GeMg2O4 (space group Fd-3m, #227)
functional: PBEsol
conventional cell volume (56 atoms): 565.0 Å³

HNaO3Te (space group P-1, #2)
functional: HSE06
conventional cell volume: 186.6 Å³
number of formula units Z: 2

P2Tc (space group Pnnm, #58)
functional: r2SCAN
conventional cell volume: 90.42 Å³
number of atoms in the cell: 6

O4PaY (space group C2/m, #12)
functional: r2SCAN
conventional cell volume: 931.0 Å³
number of formula units Z: 12